Q: What does r2SCAN meta-GGA give for monoclinic Al<sub>9</sub>Ir<sub>2</sub> (space group P2<sub>1</sub>/c, no. 14)?
A: The N_5d(E<sub>F</sub>) of Ir in states/(eV·Ir atom) is 0.15 and the N_3p(E<sub>F</sub>) of Al in states/(eV·Al atom) is 0.16.